Computed values

When HoICl2 (space group C2/m) is calculated with r2SCAN+rVV10, the volume of the conventional unit cell is 539.2 Å³, the number of atoms in the cell is 16 and the volume per atom is 33.70 Å³. We ran DFT (r2SCAN) on Li4CuAgSb2 (space group P-4m2) and found that its volume of the conventional unit cell (8 atoms) is 134.7 Å³ and its volume per atom is 16.84 Å³. We ran PBEsol+D3(BJ) on AgRbBr₂ (space group R-3m, no. 166) and found that its volume of the conventional unit cell (hexagonal axes) is 339.6 Å³, its number of formula units Z is 3 and its volume per atom is 28.30 Å³. We ran PET-OMat-S (machine-learned potential) on WV₂B₆ (space group R-3m, no. 166) and found that its volume of the conventional unit cell (hexagonal axes, 27 atoms) is 222.1 Å³ and its volume per atom is 8.227 Å³. We ran DFT (r2SCAN) on GaZr₄C₃ (space group P6₃/mmc, no. 194) and found that its volume of the conventional unit cell is 241.1 Å³ and its number of atoms in the cell is 16. We ran r2SCANh on Ti₈Ca₈Te₇SO₄₈ (space group P312, no. 149) and found that its volume of the conventional unit cell is 902.2 Å³, its number of formula units Z is 1 and its volume per atom is 12.53 Å³. We ran rev-vdW-DF2 on La4Ge2Cl3 (space group P-3m1) and found that its volume of the conventional unit cell (Z = 1) is 263.4 Å³. When L12 Ga₃Sc is calculated with WC, the volume of the conventional unit cell (Z = 1) is 66.71 Å³ and the volume per atom is 16.68 Å³.